DFT results

compound  space group  case  theory  remark  result
alpha-silicon nitride  -  V_{Si} defect, 6c (0.08, 0.51, 0)  HSE06  further charges may be stable  E(1-/2-) - E_VBM 2.09 eV; E_CBM - E(1-/2-) 4.05 eV; E(2-/3-) - E_VBM 3.83 eV; E_CBM - E(2-/3-) 2.31 eV; E(3-/4-) - E_VBM 3.88 eV; E_CBM - E(3-/4-) 2.25 eV
matlockite-type neodymium oxychloride  -  Cl_{O} defect  r2SCAN with HSE06 band edges  further charges may be stable; 4f levels left out  E(1+/0) - E_VBM 5.47 eV; E_CBM - E(1+/0) 0.60 eV
LaHPo  P-6m2  interstitial Po  r2SCAN with HSE06 band edges  further charges may be stable  E(4+/2+) - E_VBM 0.22 eV; E_CBM - E(4+/2+) 2.02 eV; E(2+/1+) - E_VBM 0.91 eV; E_CBM - E(2+/1+) 1.33 eV; E(1+/0) - E_VBM 1.08 eV; E_CBM - E(1+/0) 1.15 eV
zinc blende indium phosphide  F-43m, no. 216  Al_{i} defect  DD-RSH-CAM  -  E(3+/2+) - E_VBM 0.83 eV; E_CBM - E(3+/2+) 0.63 eV; E(2+/1+) - E_VBM 1.22 eV; E_CBM - E(2+/1+) 0.24 eV; E_CBM - E(1+/0) 0.00 eV
Hg2MgSe3  Imm2, no. 44  H_{i} defect  r2SCAN+rVV10 with HSE06 band edges  -  E(1+/0) - E_VBM 0.96 eV; E_CBM - E(1+/0) 0.01 eV
monoclinic gallium oxide  -  C_{O}–Si_{Ga}  HSE06  -  E(1+/0) - E_VBM 3.01 eV; E_CBM - E(1+/0) 1.17 eV; E(0/1-) - E_VBM 3.59 eV; E_CBM - E(0/1-) 0.60 eV
hafnium pyrovanadate  Pa-3, no. 205  Cl_{O} defect, 24d: 0.06, 0.7, 0.41  HSE06  further charges may be stable  E(1+/0) - E_VBM 2.91 eV; E_CBM - E(1+/0) 1.23 eV
rutile tin dioxide  P4_2/mnm, no. 136  N_{O}–V_{O}  HSE06  -  E(2+/1+) - E_VBM 1.38 eV; E_CBM - E(2+/1+) 1.46 eV